Simulation summary

- monoclinic K2N2Se in C2/c: r²SCAN+rVV10 electrons per atom (filled shells, K 3p) 6.0, band centre from the valence band top (filled shells, K 3p) -13.37 eV, electrons per atom (filled shells, N 2p) 3.1, band centre from the valence band top (filled shells, N 2p) -7.57 eV, electrons per atom (filled shells, Se 4p) 5.3, band centre from the valence band top (filled shells, Se 4p) -0.25 eV
- K2Zn2Mo3O12 in P21/c: DFT (r2SCAN) electrons per atom (filled shells, K 3p) 6.0, band centre from the valence band top (filled shells, K 3p) -10.98 eV, electrons per atom (filled shells, Zn 3d) 9.9, band centre from the valence band top (filled shells, Zn 3d) -3.85 eV, electrons per atom (filled shells, Mo 4d) 3.4, band centre from the valence band top (filled shells, Mo 4d) -3.66 eV
- monoclinic Cr2NiAg2Se6 in C2/m: DFT (r2SCAN) electrons per atom (filled shells, Se 4p) 4.6, band centre from the Fermi level (filled shells, Se 4p) -3.26 eV
- Nb2MnPd in P4/mmm: DFT (r2SCAN) electrons per atom (filled shells, Nb 4d) 4.3, band centre from the Fermi level (filled shells, Nb 4d) -2.16 eV, electrons per atom (filled shells, Mn 3d) 5.5, band centre from the Fermi level (filled shells, Mn 3d) -2.78 eV, electrons per atom (filled shells, Pd 4d) 9.2, band centre from the Fermi level (filled shells, Pd 4d) -3.62 eV
- Mn(PF6)2 in P-1: r²SCAN+U+rVV10 electrons per atom (filled shells, Mn 3d) 5.1, band centre from the valence band top (filled shells, Mn 3d) -1.23 eV, electrons per atom (filled shells, P 3p) 0.8, band centre from the valence band top (filled shells, P 3p) -6.96 eV, electrons per atom (filled shells, F 2p) 5.6, band centre from the valence band top (filled shells, F 2p) -3.80 eV
- tetragonal TiCu2Li2S4 in I-42m: DFT (r2SCAN) electrons per atom (filled shells, Cu 3d) 9.7, band centre from the valence band top (filled shells, Cu 3d) -1.93 eV, electrons per atom (filled shells, Ti 3d) 2.9, band centre from the valence band top (filled shells, Ti 3d) -2.97 eV, electrons per atom (filled shells, S 3p) 4.9, band centre from the valence band top (filled shells, S 3p) -3.33 eV
- rhombohedral ZnMg3La2 in R-3m: DFT (r2SCAN) electrons per atom (filled shells, La 5d) 2.8, band centre from the Fermi level (filled shells, La 5d) -1.21 eV, electrons per atom (filled shells, La 4f) 0.1, band centre from the Fermi level (filled shells, La 4f) -0.70 eV, electrons per atom (filled shells, Zn 3d) 10, band centre from the Fermi level (filled shells, Zn 3d) -7.00 eV
- monoclinic InBe2RbCl6 in C2/c: r²SCAN+rVV10 electrons per atom (filled shells, Rb 4p) 6.0, band centre from the valence band top (filled shells, Rb 4p) -9.51 eV, electrons per atom (filled shells, In 5s) 1.9, band centre from the valence band top (filled shells, In 5s) -1.69 eV, electrons per atom (filled shells, In 5p) 0.7, electrons per atom (filled shells, Cl 3p) 5.4
- tetragonal praseodymium bismuthide in P4/mmm: r²SCAN+rVV10 electrons per atom (filled shells, Pr 5d) 2.2, band centre from the Fermi level (filled shells, Pr 5d) -1.98 eV, electrons per atom (filled shells, Bi 6s) 1.7, band centre from the Fermi level (filled shells, Bi 6s) -10.95 eV, electrons per atom (filled shells, Bi 6p) 3.5, band centre from the Fermi level (filled shells, Bi 6p) -2.56 eV
- orthorhombic GaLiOS in Pmc2_1: DFT (r2SCAN) electrons per atom (filled shells, S 3p) 4.8, band centre from the valence band top (filled shells, S 3p) -1.57 eV
- tetragonal LaAsOSe2 in P4/nmm: r²SCAN+rVV10 electrons per atom (filled shells, As 4p) 2.4, band centre from the valence band top (filled shells, As 4p) -3.47 eV, electrons per atom (filled shells, O 2p) 4.6, band centre from the valence band top (filled shells, O 2p) -2.75 eV, electrons per atom (filled shells, Se 4p) 4.4, band centre from the valence band top (filled shells, Se 4p) -2.10 eV
- ZrTiInN in P-3m1: DFT (r2SCAN) electrons per atom (filled shells, Zr 4d) 2.8, band centre from the Fermi level (filled shells, Zr 4d) -2.73 eV, electrons per atom (filled shells, Ti 3d) 2.7, band centre from the Fermi level (filled shells, Ti 3d) -2.40 eV, electrons per atom (filled shells, In 5s) 1.1, band centre from the Fermi level (filled shells, In 5s) -5.73 eV
- In3SnO6 in R-3: DFT (r2SCAN) electrons per atom (filled shells, In 5s) 0.7, band centre from the Fermi level (filled shells, In 5s) -7.86 eV, electrons per atom (filled shells, In 5p) 0.7, band centre from the Fermi level (filled shells, In 5p) -6.77 eV, electrons per atom (filled shells, Sn 5s) 0.7, band centre from the Fermi level (filled shells, Sn 5s) -9.82 eV
- orthorhombic Ni4Zr2ScGe4 in Immm: DFT (r2SCAN) electrons per atom (filled shells, Sc 3d) 2.0, band centre from the Fermi level (filled shells, Sc 3d) -2.14 eV, electrons per atom (filled shells, Zr 4d) 3.1, band centre from the Fermi level (filled shells, Zr 4d) -2.73 eV, electrons per atom (filled shells, Ni 3d) 8.9, band centre from the Fermi level (filled shells, Ni 3d) -2.19 eV
- tetragonal Ni9TaY2 in P4/mmm: DFT (r2SCAN) electrons per atom (filled shells, Y 4d) 2.6, band centre from the Fermi level (filled shells, Y 4d) -2.66 eV, electrons per atom (filled shells, Ta 5d) 4.1, band centre from the Fermi level (filled shells, Ta 5d) -3.49 eV, electrons per atom (filled shells, Ni 3d) 8.9, band centre from the Fermi level (filled shells, Ni 3d) -1.79 eV
- monoclinic AgEuRaS3 in C2/m: r²SCAN+rVV10 electrons per atom (filled shells, Ag 4d) 9.8, band centre from the Fermi level (filled shells, Ag 4d) -3.39 eV, electrons per atom (filled shells, Eu 5d) 1.7, electrons per atom (filled shells, Eu 4f) 6.5, band centre from the Fermi level (filled shells, Eu 4f) -0.70 eV, electrons per atom (filled shells, S 3p) 4.9
- monoclinic Ga2Mn3O8 in C2/m: r²SCAN+U electrons per atom (filled shells, Mn 3d) 4.9, band centre from the valence band top (filled shells, Mn 3d) -3.93 eV, electrons per atom (filled shells, Ga 4s) 0.5, band centre from the valence band top (filled shells, Ga 4s) -6.58 eV, electrons per atom (filled shells, Ga 4p) 0.7, band centre from the valence band top (filled shells, Ga 4p) -4.56 eV
- rhombohedral Pd2Cr2C in R-3m: DFT (r2SCAN) electrons per atom (filled shells, Cr 3d) 5.0, band centre from the Fermi level (filled shells, Cr 3d) -2.68 eV, electrons per atom (filled shells, Pd 4d) 9.3, band centre from the Fermi level (filled shells, Pd 4d) -2.83 eV, electrons per atom (filled shells, C 2p) 3.3, band centre from the Fermi level (filled shells, C 2p) -4.97 eV
- monoclinic U2Tl3NaTe6 in C2/m: r²SCAN+rVV10 electrons per atom (filled shells, Te 5s) 1.7, band centre from the Fermi level (filled shells, Te 5s) -10.66 eV, electrons per atom (filled shells, Te 5p) 4.4, band centre from the Fermi level (filled shells, Te 5p) -2.15 eV
- rhombohedral Pt2Ge3 in R-3c: DFT (r2SCAN) electrons per atom (filled shells, Pt 5d) 8.9, band centre from the Fermi level (filled shells, Pt 5d) -4.29 eV, electrons per atom (filled shells, Ge 4s) 1.6, band centre from the Fermi level (filled shells, Ge 4s) -8.68 eV, electrons per atom (filled shells, Ge 4p) 2.5, band centre from the Fermi level (filled shells, Ge 4p) -3.65 eV
- tetragonal Pt6FeMg in P4/mmm: DFT (r2SCAN) electrons per atom (filled shells, Fe 3d) 6.4, band centre from the Fermi level (filled shells, Fe 3d) -4.16 eV, electrons per atom (filled shells, Pt 5d) 9.0, band centre from the Fermi level (filled shells, Pt 5d) -3.51 eV
- tetragonal Ga8CoSm2 in P4/mmm: DFT (r2SCAN) electrons per atom (filled shells, Ga 4p) 1.9, band centre from the Fermi level (filled shells, Ga 4p) -3.33 eV
- tetragonal BiSrS2F in P4/nmm: r²SCAN+rVV10 electrons per atom (filled shells, F 2p) 5.8, band centre from the valence band top (filled shells, F 2p) -4.23 eV
- PdAgZn2 in P2/m: DFT (r2SCAN) electrons per atom (filled shells, Pd 4d) 9.6, band centre from the Fermi level (filled shells, Pd 4d) -3.25 eV, electrons per atom (filled shells, Ag 4d) 9.9, band centre from the Fermi level (filled shells, Ag 4d) -5.46 eV, electrons per atom (filled shells, Zn 3d) 10, band centre from the Fermi level (filled shells, Zn 3d) -7.65 eV
- V5Mo4Cr2 in P-1: DFT (r2SCAN) electrons per atom (filled shells, V 3d) 3.9, band centre from the Fermi level (filled shells, V 3d) -1.43 eV, electrons per atom (filled shells, Mo 4d) 5.3, band centre from the Fermi level (filled shells, Mo 4d) -2.49 eV, electrons per atom (filled shells, Cr 3d) 5.1, band centre from the Fermi level (filled shells, Cr 3d) -1.87 eV
- Nb2Ru3In in P4/mmm: DFT (r2SCAN) electrons per atom (filled shells, In 5p) 2.1, band centre from the Fermi level (filled shells, In 5p) -4.16 eV
- triclinic C6H18Cl4N2Pd in P-1: r²SCAN+rVV10 electrons per atom (filled shells, N 2p) 3.8, band centre from the valence band top (filled shells, N 2p) -8.49 eV, electrons per atom (filled shells, H 1s) 0.6, band centre from the valence band top (filled shells, H 1s) -6.25 eV, electrons per atom (filled shells, Pd 4d) 8.8, band centre from the valence band top (filled shells, Pd 4d) -1.79 eV
- orthorhombic AlLi5S4 in Pmmn: DFT (r2SCAN) electrons per atom (filled shells, Al 3p) 1.7, electrons per atom (filled shells, S 3p) 5.2, band centre from the valence band top (filled shells, S 3p) -1.31 eV
- YBiTe in P4/nmm: r²SCAN+rVV10 electrons per atom (filled shells, Y 4d) 2.0, electrons per atom (filled shells, Bi 6s) 1.8, band centre from the Fermi level (filled shells, Bi 6s) -10.82 eV, electrons per atom (filled shells, Bi 6p) 3.3, band centre from the Fermi level (filled shells, Bi 6p) -2.66 eV, electrons per atom (filled shells, Te 5s) 1.7
- Ga5Al7 in C2/m: DFT (r2SCAN) electrons per atom (filled shells, Ga 4s) 1.2, band centre from the Fermi level (filled shells, Ga 4s) -5.49 eV, electrons per atom (filled shells, Ga 4p) 2.0, band centre from the Fermi level (filled shells, Ga 4p) -4.55 eV, electrons per atom (filled shells, Al 3p) 1.9, band centre from the Fermi level (filled shells, Al 3p) -4.69 eV
- LuPdSn in P-62m: DFT (r2SCAN) electrons per atom (filled shells, Sn 5s) 1.3, band centre from the Fermi level (filled shells, Sn 5s) -7.91 eV, electrons per atom (filled shells, Sn 5p) 2.9, band centre from the Fermi level (filled shells, Sn 5p) -3.03 eV
- monoclinic PtCr3P4 in Pm: DFT (r2SCAN) electrons per atom (filled shells, Cr 3d) 5.1, band centre from the Fermi level (filled shells, Cr 3d) -2.53 eV, electrons per atom (filled shells, Pt 5d) 8.8, band centre from the Fermi level (filled shells, Pt 5d) -4.78 eV, electrons per atom (filled shells, P 3p) 3.6, band centre from the Fermi level (filled shells, P 3p) -4.50 eV